Nb3V2Mo3 (space group Immm) by r²SCAN -> C44 107 GPa, C55 65.1 GPa, C66 44.3 GPa